Simulation summary

Within r²SCAN, InNi9Zr2 [P4/mmm, #123] is found to have a bulk modulus B of 183 GPa.

Within r²SCAN, CuCrCaAs2 [I-4m2, #119] is found to have a lightness in the CIE L*a*b* color space of 66, a CIE a* of -1, a b* coordinate in CIELAB colour space of -1 and a CIELAB chroma C* of 2.

Within LDA, AlGaBAs3 [C2221, #20] is found to have an average volume per atom of 18.8 A^3/atom.

SnHgPb2TeSe3 [Pm, #6] (at a pressure of 1.5 GPa) was studied in PBEsol, where its average volume per atom equals 26.9 A^3/atom.

Within HSE06, Be on the B site in CaGeB2O6 [R-3, #148] (remark: further charges may be stable) is found to have a charge-state transition level (2+/+) referenced to the VBM of 0.52 eV, a charge-state transition level (2+/+) under the CBM of 6.18 eV, a charge-state transition level (+/−) referenced to the VBM of 1.33 eV and a charge-state transition level (+/−) under the CBM of 5.37 eV.

Sr2GaTaO6 [I4/m] was studied in Boltzmann equation in r2SCAN, where its r2SCAN BTE coherent share of κ_lat at 300 K equals 12.06 %, its lattice thermal conductivity anisotropy κ_max/κ_min at 300 K (r2SCAN) equals 1.23, its lattice thermal conductivity along the least conductive direction at 300 K (r2SCAN) equals 4.20 W/(m·K), its mean relative phonon linewidth at 300 K (r2SCAN) equals 3.0 % and its directionally averaged lattice thermal conductivity κL at 300 K from the r2SCAN phonon BTE equals 4.52 W/(m·K).

Cr on the Zn site in In2ZnCu2S5 [Cm, #8] was studied in r2SCAN with HSE06 band edges, where its number of unpaired electrons in the +1 charge state equals 3 and its number of unpaired electrons in the 0 charge state equals 4.

Within r2SCAN+U, MoCrLaO6 [P-31c, #163] is found to have an average QTAIM charge of La of 2.31 e, an average QTAIM charge of Cr of 1.89 e, an average QTAIM charge of Mo of 2.92 e and an average QTAIM charge of O of -1.19 e.

PdBa4 [I4/mmm, #139] was studied in r2SCAN+rVV10, where its interband imaginary permittivity ε″ at 0.5 eV equals 39, its interband imaginary permittivity ε″ at 0.75 eV equals 32, its interband imaginary permittivity ε″ at 1 eV equals 25, its interband imaginary permittivity ε″ at 1.25 eV equals 18, its interband imaginary permittivity ε″ at 1.5 eV equals 14 and its interband imaginary permittivity ε″ at 2 eV equals 8.8.

Within HISS, an atomically thin sheet of manganese(II) fluorosulfate [P-3, #147] (N = 3 layers) is found to have a computed bandgap of 7.32 eV.

BaNiSe2O8 [R-3, #148] was studied in r2SCAN+U, where its net magnetic moment μ equals 0.17 μB/atom.

YbRaF5 [C2/c, #15] was studied in r²SCAN (remark: One compound that might be among its lowest competing phases, Ra4Yb3F17 (structure by analogy, space group P1, with 48 atoms in its primitive cell), went uncalculated, so the energy above the hull may be too low), where its energy above hull (E_hull) equals 10 meV atom⁻¹.